Computed values

We ran r2SCAN on Pd2Au7 (space group P-31m) and found that its Pd 4d orbital occupancy per atom is 9.4, its centroid of the occupied Pd 4d PDOS (E_F = 0) is -2.10 eV, its Au 5d orbital occupancy per atom is 9.8 and its centroid of the occupied Au 5d PDOS (E_F = 0) is -4.22 eV.